{"compound": "Mg4P6N12S", "space_group": "I-43m", "method": "LDA", "remark": "doubtful: it includes the strain energy of another functional's geometry", "formation energy from the elements [eV atom⁻¹]": -1.18}
{"compound": "CoSe2", "space_group": "P-3m1", "system": "two-dimensional structure, 3-layer stack", "method": "r2SCAN", "mean density of states in a window of roughly ±0.2 eV centred on E_F [states/eV per atom]": 0.602}
{"compound": "anatase (TiO2)", "system": "Nb–vacancy defect pair (Nb_Ti–V_Ti)", "method": "HSE06", "remark": "the host may rearrange around Nb_Ti–v_Ti(+2); the host may rearrange around v_Ti(0)", "binding energy ((Nb_Ti–V_Ti)[2+] from Nb_Ti[+] + V_Ti[0] + h⁺, isolated defects minus complex) [eV]": 0.71}
{"compound": "Pm-3m HoRh(110) on F-43m GaSb(110)", "method": "r2SCAN+rVV10 with HSE06 band edges", "remark": "this method failed a lab check: a barrier's change between two metals on one substrate; 4f levels left out", "Φ_Bn [eV]": 0.383, "Φ_Bp [eV]": 0.231}